crystal & space group & case & theory & result & experimental value \\
\hline
Cr2AlC MAX phase & P63/mmc & - & SevenNet-0 (machine-learned potential) & shear modulus (VRH average) 46.52 GPa; E_VRH 128.4 GPa; stiffness matrix element C11 219.7 GPa; stiffness matrix element C12 143.3 GPa; stiffness matrix element C13 152.9 GPa; stiffness matrix element C33 295.2 GPa & shear modulus = 121 GPa (ceramic), Young's modulus = 282 GPa (polycrystal, parallel to compaction direction, sample density 4.94 g/cm3) \\
Hf3VAl2C2 & P3m1 & - & MACE-MPA-0 (machine-learned potential) & shear modulus (VRH average) 90.21 GPa; E_VRH 224.4 GPa; stiffness matrix element C11 264.6 GPa; stiffness matrix element C12 85.06 GPa; stiffness matrix element C13 87.39 GPa; stiffness matrix element C33 264.5 GPa & - \\
monoclinic Cs3Rb3H3Br2Cl & Cm & - & PET-MAD-S 1.6 (machine-learned potential) & shear modulus (VRH average) 6.92 GPa; E_VRH 17.13 GPa; highest Gamma-point phonon wavenumber of the calculated cell 547.9 1/cm; alloy formation enthalpy from the R3m parent compounds CsRbHCl and CsRbHBr 1.468 meV per atom; Poisson's ratio νH in the Hill approximation 0.238; polycrystalline longitudinal sound velocity 2.490 km s⁻¹ & - \\
orthorhombic AuMnZrS4 & Imma & - & PET-OMat-S (machine-learned potential) & shear modulus (VRH average) 17.67 GPa; E_VRH 48.20 GPa; Poisson's ratio νH in the Hill approximation 0.364; polycrystalline longitudinal sound velocity 3.905 km s⁻¹; polycrystalline transverse sound velocity 1.806 km s⁻¹; Debye characteristic temperature from elastic data 220.8 K & - \\
tetragonal Al4P3Bi & I-42m & - & PET-OMAD-S (machine-learned potential) & shear modulus (VRH average) 35.10 GPa; E_VRH 90.10 GPa; stiffness matrix element C11 101.3 GPa; stiffness matrix element C12 53.11 GPa; stiffness matrix element C13 53.86 GPa; stiffness matrix element C33 99.63 GPa & - \\
orthorhombic GdScCu4 & Pmna & (2+2) SL & PET-OMat-S (machine-learned potential) & shear modulus (VRH average) 20.06 GPa; E_VRH 55.86 GPa; Poisson's ratio νH in the Hill approximation 0.392; polycrystalline longitudinal sound velocity 3.890 km s⁻¹; polycrystalline transverse sound velocity 1.639 km s⁻¹; Debye characteristic temperature from elastic data 215.0 K & - \\
trigonal Ba2Al2Se5 & P-3m1 & - & SevenNet-l3i5+D3(BJ) (machine-learned potential) & shear modulus (VRH average) 8.75 GPa; E_VRH 24.63 GPa; stiffness matrix element C11 44.80 GPa; stiffness matrix element C12 42.86 GPa; stiffness matrix element C13 36.65 GPa; stiffness matrix element C33 82.65 GPa & - \\
trigonal PdNiIn3 & P-3m1 & - & PET-OMat-S (machine-learned potential) & shear modulus (VRH average) 36.92 GPa; E_VRH 97.14 GPa; stiffness matrix element C11 125.8 GPa; stiffness matrix element C12 66.34 GPa; stiffness matrix element C13 60.26 GPa; stiffness matrix element C33 168.6 GPa & - \\
trigonal RbCdInBr6 & P312 & - & PBEsol & shear modulus (VRH average) 5.16 GPa; E_VRH 13.73 GPa; stiffness matrix element C11 28.50 GPa; stiffness matrix element C12 14.68 GPa; stiffness matrix element C13 9.74 GPa & - \\
cubic Ta4C3O & Pm-3m & - & SevenNet-0 (machine-learned potential) & shear modulus (VRH average) 108.0 GPa; E_VRH 290.1 GPa; highest Gamma-point phonon wavenumber of the calculated cell 442.7 1/cm; Poisson's ratio νH in the Hill approximation 0.343; polycrystalline longitudinal sound velocity 5.614 km s⁻¹; polycrystalline transverse sound velocity 2.744 km s⁻¹ & - \\
rhombohedral Mn5CoNi & R3m & - & MEAM (force field) & shear modulus (VRH average) 49.03 GPa; E_VRH 132.8 GPa; stiffness matrix element C11 237.2 GPa; stiffness matrix element C12 116.8 GPa; stiffness matrix element C13 104.8 GPa; stiffness matrix element C33 240.9 GPa & - \\
CoAu5 & P4/mmm & - & MACE-MPA-0 (machine-learned potential) & shear modulus (VRH average) 25.65 GPa; E_VRH 72.51 GPa; stiffness matrix element C11 179.0 GPa; stiffness matrix element C12 111.0 GPa; stiffness matrix element C13 129.6 GPa; stiffness matrix element C33 155.4 GPa & - \\